Task: estimate the DFT-r2SCAN result for Ti2TaRh5 (Pbam).
Answer: electronic density of states at the Fermi level N(E_F) 0.33 per eV per atom

Task: estimate the r2SCAN+U result for Co2YBaO5 (P1, No. 1).
Answer: electronic density of states at the Fermi level N(E_F) 0.066 per eV per atom

Q: What does DFT-r2SCAN give for PtAuGa2 (C2/m)?
A: The electronic density of states at the Fermi level N(E_F) is 0.34 per eV per atom.

Task: estimate the DFT-r2SCAN result for PdLa6Ge2 (P-62m, No. 189).
Answer: electronic density of states at the Fermi level N(E_F) 0.96 per eV per atom